DFT results

Sr$_{3}$Ru$_{2}$O$_{7}$ (space group #139) was studied in r2SCAN, where its plasma energy ħω_p equals 2.82 eV, its Fermi velocity v$_{F}$ (rms) equals 5.07 ×10⁵ m/s, its electrical resistivity times electron MFP equals 32.3 ×10⁻¹⁶ Ω m², its ω$_{p}$,min equals 0.25 eV, its maximum plasma frequency equals 3.46 eV and its product of resistivity and electron mean free path along the most favourable axis equals 21.7 ×10⁻¹⁶ Ω m². Cu on Mg's site in MgCN2 (space group R-3m) was studied in r2SCAN with HSE06 band edges, where its ZPL position for electron capture by a center of charge 0 equals 2.80 eV, its reorganization energy for electron capture by the q = 0 defect equals 0.78 eV, its average phonon energy ⟨ħω⟩ for electron trapping at a defect of charge 0 equals 92 meV, its lower bound on the Huang–Rhys factor S for electron capture in charge state 0 equals 8.5, its classical energy barrier to non-radiative electron capture by the defect in charge state 0 equals 1.31 eV and its luminescence peak if a centre of charge 0 captures an electron radiatively equals 2.02 eV. Within r2SCAN with HSE06 band edges, a molybdenum antisite on the magnesium site in Mg$_{2}$Mo$_{3}$O$_{8}$ (space group #186) (Wyckoff position 2b at (1/3, 2/3, 0.44)) (remark: further charges may be stable) is found to have a ZPL position for electron capture by a center of charge +2 of 2.01 eV, a reorganization energy for electron capture by the q = +2 defect of 0.29 eV, an average phonon energy ⟨ħω⟩ for electron trapping at a defect of charge +2 of 71 meV, a lower bound on the Huang–Rhys factor S for electron capture in charge state +2 of 4.1 and a luminescence peak if a centre of charge +2 captures an electron radiatively of 1.71 eV. Within r2SCAN+rVV10, Pa-3 ZnSe2(110) on I-42d CuGaTe2(110) is found to have a work of separation per unit area of 0.600 J/m^2, a closest atomic contact across the interface of 2.45 Å and an interface dipole potential of -0.0790 eV.